We ran r²SCAN on AgZnInF6 (P-31c) (at 300 K) and found that its ω at 50% κph accumulation is 39 1/cm and its ω at 90% κph accumulation is 187 1/cm. When Al4 O1 Si6 Sr10 (No. 71) is calculated with r²SCAN, the percentage lattice strain Δa/a at 1% volume dilatation is 0.34, the per cent change in b-axis length for a unit-cell volume change of 1 per cent is 0.29 and the percentage lattice strain Δc/c at 1% volume dilatation is 0.37. When Ho1 Pt1 Si1 (No. 62) is calculated with r²SCAN, the electron-phonon coupling strength is 0.50, the partial λ of the lowest three phonon branches relative to λ_tot is 18 %, the superconducting critical temperature Tc in the absence of 4f moments is 0.96 K, the anisotropic superconducting Tc neglecting 4f magnetic moments is 1.1 K, the Tc (McMillan, no 4f moments) is 1.1 K and the Allen-Dynes superconducting critical temperature in the absence of 4f moments is 1.1 K. When Sb substituting for S in Cs2Pt3S4 (Fmmm) (1 in 16) is calculated with HISS, the calculated largest eigenvalue gap in the neighborhood of the Fermi level is 1.770 eV, the calculated E_gap (HOMO-LUMO) is 0.930 eV, the net magnetic moment of the simulation cell (spin only) is 1 Bohr magnetons and the maximum site-projected spin moment is 0.160 Bohr magnetons. We ran r2SCAN shifted to the HSE06 gap on Al1 Ba1 Np1 O6 (No. 149) and found that its static refractive index n(0) is 2.01, its ion-clamped dielectric constant is 4.04, its refractive index at a wavelength of 589 nm is 2.09, its birefringence Δn at long wavelengths is 0.121, its birefringence value (Δn) at λ = 589 nm is 0.145 and its Abbe no. is 15. We ran r2SCAN+rVV10 and r2SCAN on La3YS6 (R-3) and found that its strongest infrared line wavenumber is 204 1/cm, its IIR of the strongest band is 1514 km/mol, its sum of IR intensities is 5417 km/mol and its highest polar LO phonon frequency is 338 1/cm. When Na6 O6 W1 (No. 148) (at 600 K) is calculated with r²SCAN, the phonon thermal conductivity is 1.9 W/m·K, the monoisotopic lattice thermal conductivity is 1.9 W/m·K, the κL at 100 nm grain size is 1.7 W/m·K, the thermal diffusivity of the lattice is 0.63 mm²/s, the isochoric heat capacity per unit volume is 3.06 MJ/(m³ K) and the specific-heat-weighted anharmonic phonon linewidth in percent of frequency is 6.6. When Al1 Cs1 Te2 (No. 15) is calculated with r2SCAN+rVV10, the energy separation ΔE to the next valence band is 0.30 eV. We ran HISS on Co1 Fe7 (No. 166) and found that its N(E) within ~0.2 eV of EF is 0.226 states/eV per atom, its spin polarization ratio near the Fermi energy is -3.86 % and its maximum site-projected spin moment is 3.391 Bohr magnetons. We ran r²SCAN on Ba3 Pb1 S4 (No. 123) and found that its calculated smallest valence-to-conduction band gap at the same k-point is 1.885 eV. We ran r²SCAN on In1 Pd2 Si1 (No. 14) and found that its number of 3p electrons per silicon atom in filled states is 2.7 and its occupied Si 3p band centre relative to EF is -4.05 eV. When the W_Cu defect (site 2 of 2) in kesterite Cu2ZnGeTe4 (1 in 8) is calculated with GGA-PBEsol, the maximum site-projected spin moment is 0.629 Bohr magnetons. We ran GGA-PBEsol on Ge1 Sc4 Se3 (No. 65) (remark: without LO-TO splitting) and found that its highest optical phonon frequency at Γ is 260 1/cm. When Na2 S6 Se1 V3 (No. 38) is calculated with r²SCAN, the energy offset ΔE to the next same-spin valence band is 0.07 eV. We ran r2SCAN+U on As1 Mn2 O6 (No. 136) and found that its C_abs/V of a small sphere in water (400–700 nm) is 12 μm²/μm³ and its C_abs/V of a small sphere in water (700–1350 nm) is 11 μm²/μm³. We ran r2SCAN+U+rVV10 on Br8 Co1 Fe2 K1 (No. 1) and found that its effective mass of electrons is 6.90 m0. We ran r2SCAN+rVV10 on Al1 Ga1 Hg1 Te4 (No. 82) and found that its E_hull is 2 meV atom⁻¹, its cohesive energy Ec is 2.90 eV/atom, its D_calc is 5.98 g/cc and its formation energy per atom including spin-orbit coupling is -0.398 eV/atom. When a (11-20) film of Cl2 Cu1 K1 (about 10 Å thick (on the ordered crystal's own axes), with Na for the outermost K) is calculated with HSE, the calculated smallest valence-to-conduction band gap at the same k-point is 4.761 eV. We ran r2SCAN+rVV10 on Cr1 F10 Kr2 (No. 166) and found that its D_calc is 2.14 g/cc, its decomposition energy (negative if stable) is 78 meV atom⁻¹ and its cohesive energy Ec is 2.11 eV/atom. When Ga6 Ir1 Sr1 (No. 123) is calculated with r²SCAN, the superconducting gap Δ is 0.17 meV, the superconducting gap spread is 30 %, the London magnetic penetration depth is 47 nm, the coherence length in the superconducting state is 650 nm, the electronic heat capacity coefficient renormalised by electron-phonon coupling is 9.1 mJ/(K² mol of formula units) and the density of states at the Fermi level for both spins is 0.32 per eV per atom. We ran r2SCAN+rVV10 on a Fm-3m NaI(110)/I-42d AgGaTe2(101) junction and found that its work of separation W_sep is 0.246 J/m², its minimum distance across the interface d_min is 2.97 Å and its interface dipole (ID) is -0.431 eV. When Mo1 O8 Rb2 (No. 14) is calculated with r2SCAN shifted to the HSE06 gap, the threshold energy for direct absorption of 1 per micrometer is 3.35 eV, the calculated absorption onset relative to the band gap is 0.08 eV, the threshold energy for direct absorption of 10 per micrometer is 3.52 eV, the α at 589 nm (direct transitions only) is 0.00 per μm and the ideal solar cell efficiency for a 0.5 μm thick absorber with direct absorption only is 1.8 %. We ran PET-OMAD-S (machine-learned potential) on Rh1 Ti2 (No. 139) and found that its wavenumber of the lowest-lying optical phonon at the Brillouin zone centre (negative if imaginary) is 179.7 1/cm. When Bi1 S2 Sc1 (No. 13) is calculated with r2SCAN+rVV10, the C44 is 28.6 GPa, the C55 is 18.9 GPa, the C66 is 5.3 GPa, the C15 is 35.6 GPa, the C25 is -1.6 GPa and the C35 is -10.0 GPa. We ran r2SCAN+rVV10 with HSE06 band edges on R-3m BaTiF6(01-12) on R3m GeTe(11-20) and found that its VBO (BaTiF6 relative to GeTe) is -5.57 eV and its CBO (BaTiF6 relative to GeTe) is 0.36 eV. When the Sm_Sr defect in Ge1 N6 Sr7 (No. 60) (site 8d at 0.2 0.39 0.12) is calculated with r2SCAN with HSE06 band edges (remark: 4f levels left out), the (1+/0) defect level above the top of the valence band is 2.14 eV and the (1+/0) defect level below the bottom of the conduction band is 0.01 eV. When Ag4 Al1 S8 Y3 (No. 12) is calculated with r2SCAN+rVV10, the ratio of bulk modulus to shear modulus is 3.00, the longitudinal wave speed cL is 4.16 km/s, the transverse sound velocity is 2.00 km/s, the average sound speed v_avg is 2.24 km/s, the θD is 244 K and the minimum lattice thermal conductivity κ_min is 0.60 W/m·K. When Au1 Ga1 S4 Sn1 (No. 82) is calculated with RS-DDH, the calculated Eg is 1.84 eV. We ran r2SCAN with spin–orbit coupling on ZrRhP (Pnma) (remark: The undoped crystal's own electrons and holes change the coefficient by 10 μV/K or more up to 10²¹ per cm³ at 300 K, up to 10²¹ at 600 K and up to 10²¹ at 900 K, and the second set's often at heavier doping and lower temperature too. Those values, of which some even have their sign reversed, hang on the overlap, and on giving electrons and holes the same relaxation time. r2SCAN can close a real gap. HSE06 gives these bands no gap) and found that its intrinsic a-axis conductivity normalised by the relaxation time τ at room temperature is 18 ×10¹⁸ per Ω m s, its intrinsic a-axis conductivity normalised by the relaxation time τ at 600 K is 25 ×10¹⁸ per Ω m s, its intrinsic a-axis conductivity normalised by the relaxation time τ at 900 K is 32 ×10¹⁸ per Ω m s, its undoped electrical conductivity over relaxation time along the b axis at room temperature is 17 ×10¹⁸ per Ω m s, its undoped electrical conductivity over relaxation time along the b axis at 600 K is 25 ×10¹⁸ per Ω m s and its undoped electrical conductivity over relaxation time along the b axis at 900 K is 36 ×10¹⁸ per Ω m s. We ran r²SCAN on tetragonal CsN3 (No. 140) and found that its one-dimensional rms displacement of Cs atoms at 298 K is 0.181 Å and its one-dimensional rms displacement of N atoms at 298 K is 0.202 Å. We ran HSE06 with spin–orbit coupling on holes in CrW3O12 (P1) and found that its Seebeck coefficient (1e+18 cm⁻³ doping, 300 K) is 695 μV K⁻¹, its Seebeck coefficient (1e+19 cm⁻³ doping, 300 K) is 498 μV K⁻¹, its Seebeck coefficient (1e+20 cm⁻³ doping, 300 K) is 306 μV K⁻¹ and its Seebeck coefficient (1e+21 cm⁻³ doping, 300 K) is 152 μV K⁻¹. We ran r²SCAN on Cu3 Sn1 (No. 166) and found that its C_abs/V of a small sphere in water (400–700 nm) is 13 μm²/μm³ and its C_abs/V of a small sphere in water (700–1350 nm) is 2.8 μm²/μm³.